Computed values

Crystal, Symmetry, Case, Functional, Result
C12H6KN4O2S, P2_1/m, -, r2SCAN+rVV10, electron mass (along b) 13 m_e; electron mass (at 19° from the normal to the ab plane) 16 m_e; electron mass (at 19° from a) 18 m_e
Y4P3, R-3m, -, r2SCAN+rVV10, mean Bader basin volume (Y) 20.5 Å³; mean Bader basin volume (P) 30.9 Å³
Lu2CN2O2, P63/mmc, -, PBEsol, static permittivity 11.6
MgCoCl4, P2/m, -, r2SCAN+U+rVV10, nearest neighbours (Co–Cl) 2.46 Å; nearest neighbours (Mg–Cl) 2.49 Å
HfMnAu4, P4/mmm, -, r2SCAN, permittivity at 633 nm (ε1) 4.0; permittivity at 633 nm (ε2) 17
Li2Nb4O11, C2/c, electrons, r2SCAN+SOC, Seebeck coefficient at 600 K (doping 1e+18 per cm³) -708 μV/K; Seebeck coefficient at 600 K (doping 1e+19 per cm³) -510 μV/K; Seebeck coefficient at 600 K (doping 1e+20 per cm³) -312 μV/K; Seebeck coefficient at 600 K (doping 1e+21 per cm³) -119 μV/K
Mg2Ga8Al, P4/mmm, -, r2SCAN, mean Bader charge (Mg) 1.58 e; mean Bader charge (Ga) -0.53 e; mean Bader charge (Al) 1.06 e
Ag2HgSnI6, P1, Mössbauer hyperfine parameters of 119Sn, r2SCAN+rVV10, isomer shift against CaSnO3 or SnO2 (Sn) 3.98 mm/s; quadrupole splitting (Sn) -0.16 mm/s; field gradient Vzz (Sn) 1.77 ×10²¹ V/m²; field gradient's asymmetry (Sn) 0.70